Computed values

## CdCl2FrI in P4/mmm, No. 123
PET-MAD-S 1.6 (machine-learned potential) results
cell volume V: 169.3 Å³
number of formula units Z: 1
volume per atom: 33.86 Å³